r2SCAN+rVV10 run on Ni(111) on top of Ga2O3(11−20) (corundum type) finished: spacing = 1.57 Å
r2SCAN+rVV10 run on Os(0001) on top of BaO-terminated cubic perovskite-structured BaTiO3(001) finished: spacing = 3.50 Å